[MACE-MPA-0 (machine-learned potential)] NiPt5Zn4 (P4/mmm): cell volume = 143.0 Å³, number of atoms in the cell = 10
[PET-OMat-S (machine-learned potential)] Lu3Co2Zn (P4/mmm, no. 123): unit-cell volume = 112.7 Å³, number of atoms in the cell = 6, volume per atom = 18.78 Å³
[PET-MAD-S 1.6 (machine-learned potential)] InGa3Sb4 (P-43m, no. 215): cell volume = 243.5 Å³, number of formula units Z = 1
[r²SCAN] Ag5Au3S4 (R-3m, no. 166): cell volume (hexagonal axes) = 1466 Å³, number of atoms in the cell = 72